Computed values

tetragonal triiron boride (I-4, no. 82) / r2SCAN meta-GGA / mean linear thermal expansion at 300 K 10.0 ppm/K / mean linear thermal expansion from 300 to 1000 K 11.3 ppm/K / fully quasi harmonic thermal expansion at 300 K 10.5 ppm/K / mean Gruneisen parameter at 300 K 1.61 / thermal pressure at 300 K 5.8 MPa/K / zero point swelling 0.72 % of volume